Within PET-OMat-S (machine-learned potential), Al2BP3 [I-4m2] is found to have a cell volume of 211.0 Å³ and a number of formula units Z of 2. CaFeCO4 [Cccm] was studied in PBE+U, where its unit cell volume equals 850.6 Å³ and its number of atoms in the cell equals 56.